crystal; space group; functional; remark; energy of mixing ΔE_mix (reference states: Li2S and Li2Se, both in space group Fm-3m) [meV/atom]
ordered Li2Se0.75S0.25; Pm-3m; HSE06+D3(BJ); doubtful: it includes the strain energy of another functional's geometry; 4.899